PET-MAD-S 1.6 (machine-learned potential) gives trigonal Al3N2As [P3m1] a cell volume V (6 atoms) of 81.85 Å³ and a volume per atom of 13.64 Å³. vdW-DF3-opt2 gives Li3SbSe4 [I-42m] a unit cell volume (16 atoms) of 400.5 Å³.